crystal  symmetry  functional  result
AgSbSn2O6  R3, rhombohedral  DFT (PBE)  unit cell volume (hexagonal axes) 445.8 Å³; number of atoms in the cell 30
Mo3Pt2NiSi3  P3m1, trigonal  HSE06 hybrid DFT  unit cell volume (9 atoms) 144.0 Å³
Mg3Ag4Al2  C2/m, monoclinic  r2SCAN meta-GGA  unit cell volume 322.0 Å³; number of formula units Z 2
Sr  Fm-3m  DFT-LDA  unit cell volume (4 atoms) 194.2 Å³
Zr2Pt2AlSb  I-42d, tetragonal  DFT (PBEsol)  unit cell volume 490.6 Å³; number of atoms in the cell 24
TiNb5N6  Cmmm  DFT (PBE)  unit cell volume 253.3 Å³; number of atoms in the cell 24; volume per atom 10.55 Å³
sulvanite-type copper niobium selenide  -  r2SCAN meta-GGA  unit cell volume 181.6 Å³; number of formula units Z 1
In7GaAl2P6As4  C2  PET-OMAD-S (machine-learned potential)  unit cell volume 994.1 Å³; number of atoms in the cell 40
Y4AlN5  R-3m  DFT (PBEsol)  unit cell volume (hexagonal axes) 393.1 Å³; number of formula units Z 3
WMoSe3Te  P3m1, trigonal  rev-vdW-DF2  unit cell volume 130.0 Å³; number of atoms in the cell 6
α-germanium telluride  -  MACE-MPA-0 (machine-learned potential)  unit cell volume (hexagonal axes, 6 atoms) 171.5 Å³; volume per atom 28.59 Å³
copper diselenide  P6_3/mmc, hexagonal  r2SCAN meta-GGA  unit cell volume 124.3 Å³; number of atoms in the cell 6
Ba2CaZn  Cmm2, orthorhombic  BEEF-vdW  unit cell volume (Z = 2) 345.4 Å³; volume per atom 43.18 Å³
Rb2HgZnF6  Fm-3m, cubic  r2SCAN meta-GGA  unit cell volume 645.2 Å³; number of formula units Z 4; volume per atom 16.13 Å³
MgRh4Zn3  R-3m  r2SCAN meta-GGA  unit cell volume (hexagonal axes, 24 atoms) 326.6 Å³
BaCd2O3  P-3m1, trigonal  LAK  unit cell volume 96.29 Å³; number of atoms in the cell 6
InGa2AlP4  P3m1, trigonal  r2SCAN meta-GGA  unit cell volume 173.2 Å³; number of atoms in the cell 8
cobalt monoboride  Pnma, orthorhombic  TM  unit cell volume 60.33 Å³; number of formula units Z 4
lutetium oxyselenide  P6_3/mmc, hexagonal  rev-vdW-DF2  unit cell volume 162.8 Å³; number of formula units Z 2; volume per atom 16.28 Å³
CsLaTe2  P6_3/mmc, hexagonal  r2SCAN meta-GGA  unit cell volume 350.7 Å³; number of atoms in the cell 8; volume per atom 43.83 Å³
ilmenite-type ZnMnO3  -  SevenNet-0 (machine-learned potential)  unit cell volume (hexagonal axes, 30 atoms) 309.5 Å³
Rb2SrSnTe4  I-42m, tetragonal  HSE06 hybrid DFT  unit cell volume (Z = 2) 643.0 Å³
Ba2GaMoO6  I4/mmm  r²SCAN+U  unit cell volume 259.4 Å³; number of formula units Z 2
In4Se5  Pbcm, orthorhombic  r²SCAN+rVV10  unit cell volume (36 atoms) 1050 Å³
GdSeCl  Pmmn  r²SCAN+rVV10  unit cell volume 175.1 Å³; number of atoms in the cell 6
TiSiO4  Cmmm  MACE-MPA-0 (machine-learned potential)  unit cell volume 111.1 Å³; number of atoms in the cell 12
Sr2AuSb  Fm-3m, cubic  DFT (PBEsol)  unit cell volume 467.9 Å³; number of formula units Z 4
CsBiSeS  R3m  r²SCAN+rVV10  unit cell volume (hexagonal axes, Z = 3) 381.4 Å³
TaNiGe  P4/nmm  r2SCAN meta-GGA  unit cell volume 84.66 Å³; number of atoms in the cell 6; volume per atom 14.11 Å³
Hg3Sb2  Pn-3m, cubic  r2SCAN meta-GGA  unit cell volume 318.4 Å³; number of formula units Z 2
CuNiGe3O8  Cm, monoclinic  DFT (PBEsol)  unit cell volume 267.0 Å³; number of formula units Z 2
beryllium  P6_3/mmc, hexagonal  PET-OMAD-S (machine-learned potential)  unit cell volume (2 atoms) 15.64 Å³; volume per atom 7.821 Å³